Computed values

Crystal  Space group  Functional  Result
ZrPuRb2Te4  No. 10  r2SCAN+rVV10  theoretical full band gap of the gapped spin channel 1.29 eV
NiMo2Ti3  No. 123  r2SCAN  second-order elastic constant C11 232 GPa; second-order elastic constant C12 165 GPa; second-order elastic constant C13 125 GPa; second-order elastic constant C33 275 GPa; second-order elastic constant C44 18.7 GPa; second-order elastic constant C66 25.1 GPa